crystal; space group; functional; g(EF) [per eV per atom]
La3PTe2; P-3m1; r2SCAN+rVV10; 0.46
Rh3In3Sn; R-3m; r2SCAN meta-GGA; 0.44
Ca3Pd4Al4; I-43m; r2SCAN meta-GGA; 0.49
Ti2RuZn; P4/mmm; r2SCAN meta-GGA; 0.34
CaPtInSn; Amm2; r2SCAN meta-GGA; 0.30
Cs4PaNp3S12; Im-3m; r2SCAN+rVV10; 0.21
Sc2TiIn3; Cmmm; r2SCAN meta-GGA; 0.43
half-Heusler DyPtBi; -; r2SCAN meta-GGA; 0.013
Cu3AsSe4; P-43m; r2SCAN meta-GGA; 0.32
ScNi3; Pm-3m; r2SCAN meta-GGA; 0.72
ScPt2In7; I4/mmm; r2SCAN meta-GGA; 0.38
Sc4CS; Imma; r2SCAN meta-GGA; 0.63
Hf4ZrPd; P4/mmm; r2SCAN meta-GGA; 0.92
Mo2CoPt; Pmm2; r2SCAN meta-GGA; 0.47
SrCaCuGe3; Fmmm; r2SCAN meta-GGA; 0.14
ZrTi4S8; R-3m; r2SCAN meta-GGA; 0.53
Sr6Ca2Co5Fe3O24; P1; r2SCAN+U; 0.11
Y2Ni4AuGe3; P-4m2; r2SCAN meta-GGA; 0.65
ZrNb2Si2; P4/mbm; r2SCAN meta-GGA; 0.26
Sr2Co2GaC; Immm; r2SCAN meta-GGA; 0.39
Ca3Pt2Zn4; C2/m; r2SCAN meta-GGA; 0.46
Li6LaPd2; P4/mmm; r2SCAN meta-GGA; 0.40
IrInGa; Pnma; r2SCAN meta-GGA; 0.28
La6Zn5Ga; Cmmm; r2SCAN meta-GGA; 1.05